Simulation summary

Sc2CoSn (P4/mmm) / MACE-MPA-0 (machine-learned potential) (remark: without LO-TO splitting) / highest optical phonon frequency at Γ: 221 cm⁻¹
AgScSi<sub>2</sub>O<sub>6</sub> (C2/c, #15) / HSE06 / computed energy band gap: 4.7 eV
MgMnCl4 (R-3m) / r2SCAN+U+rVV10 / valence-band effective DOS at room temperature: 1.7e+20 cm^-3 / energy separation to the next valence band of the same spin: 0.00 eV / depth of the opposite-spin valence-band top below the VBM: 1.03 eV
CaNi<sub>2</sub>Ga (R-3m, #166) / r²SCAN / position of the reflectivity dip: 550 nm / dip reflectivity R<sub>dip</sub>: 46 %
YCuS<sub>2</sub>(101) (Pnma, #62) / r²SCAN / surface ionisation energy: 5.0 eV
La3Cu2AmO8 (P4mm) / r²SCAN / volume magnetization μ<sub>0M</sub>: 0.32 T / electron spin polarisation at ε<sub>F</sub>: 72 %
MnPd<sub>2</sub>(100) (Pnma, #62), MnPd-terminated, with Pd beneath / r²SCAN / magnetization integrated within the sphere around each topmost Mn atom: 4.24 μB
MgMnNiRh (F-43m) / r²SCAN / magnetic moment per atom: 1.1 μB/atom
CuHg2GaSe3S (Cm) / LDA / formation energy per atom: -0.4 eV per atom
Hf<sub>3</sub>Ti<sub>4</sub>TaN<sub>8</sub> (R-3m, #166), neutral titanium-on-hafnium antisite defect, pure-element reservoirs, 32-atom supercell / PBEsol / formation energy: -0.1 eV
Y2Si2O7 (P21/m), interstitial Ni / the study of a defect (r2SCAN, against HSE06's band edges) / energy of formation of the defect with the Fermi energy at the gap centre, in the growth limit that favours it: 2.20 eV / midgap interstitial formation energy E<sub>form</sub> relative to the elemental phase: 2.20 eV
Ca<sub>3</sub>Zn<sub>2</sub> (Immm, #71) / r²SCAN / mean Bader atomic volume of calcium: 18.1 Å3 / mean Bader atomic volume of zinc: 43.2 Å3
Ti<sub>2</sub>NbMo<sub>2</sub> (R-3m, #166) / r²SCAN / K<sub>0</sub>: 178 GPa
NaMgIrH4 (P21/m) / r²SCAN / 5d-projected electron count per Ir site in the occupied bands: 8.3 / occupied Ir 5d band center relative to the valence band maximum: -2.94 eV / 1s-projected electron count per H site in the occupied bands: 1.3 / occupied H 1s band center relative to the valence band maximum: -5.01 eV
Sc<sub>12</sub>Ti<sub>3</sub>Fe<sub>5</sub>Ni<sub>3</sub>Be (R3m, #160) / r²SCAN / E<sub>hull</sub> (compound itself excluded from the hull): 53 meV/atom / electronic density of states at the Fermi level N(E<sub>F</sub>): 0.80 per eV per atom
Au<sub>2</sub>Si (Cmc2<sub>1</sub>, #36) / optB88-vdW / electronic DOS in a window of about ±0.2 eV centered on the Fermi energy: 0.132 states/eV per atom
PbBi<sub>2</sub>S<sub>4</sub>(100)/GeSb<sub>2</sub>Te<sub>4</sub>(0001) / r2SCAN+rVV10 with HSE06 band edges / VBO (PbBi<sub>2</sub>S<sub>4</sub> relative to GeSb<sub>2</sub>Te<sub>4</sub>): -0.992 eV / CBO (PbBi<sub>2</sub>S<sub>4</sub> relative to GeSb<sub>2</sub>Te<sub>4</sub>): 0.0621 eV
MgPd<sub>5</sub>Au<sub>6</sub> (Immm, #71) / r²SCAN / formation energy per atom: -0.3 eV per atom
SrLaFeO<sub>4</sub> (I4mm, #107) / r2SCAN+U / 2p-projected electron count per O site in the occupied bands: 5.1 / occupied O 2p band center relative to the valence band maximum: -2.37 eV
RaTiGe<sub>3</sub>O<sub>9</sub> (P-6c2, #188) / r²SCAN / mean Bader atomic volume of radium: 30.5 Å3 / mean Bader atomic volume of titanium: 6.7 Å3 / mean Bader atomic volume of germanium: 7.9 Å3 / mean Bader atomic volume of oxygen: 15.9 Å3
fergusonite LuNbO4 (C2/c), (010) surface, 10.8 Å film / r²SCAN / surface ionisation energy: 7.5 eV
Y2Ti3O9 (Pnma) / HSE06 / formation energy per atom: -3.4 eV per atom
TiNi (P-3, #147) / r²SCAN / spectral reflectance R(λ) at 450 nm: 50 % / spectral reflectance R(λ) at 550 nm: 44 % / spectral reflectance R(λ) at 633 nm: 47 % / spectral reflectance R(λ) at 650 nm: 48 %
Rb<sub>3</sub>CuMn<sub>2</sub>Br<sub>9</sub> (P-3m1, #164) / HSE06 / computed energy gap for one spin direction: 4.45 eV